Compound & Symmetry & Theory & Slope of ω(P) for the highest-energy phonon [cm-1/GPa] & Grüneisen constant of the highest-frequency vibration & B0 [GPa] \\
\hline
Sr6CaHf(BO3)6 & R-3, no. 148 & r2SCAN & 2.3 & 0.11 & 68 \\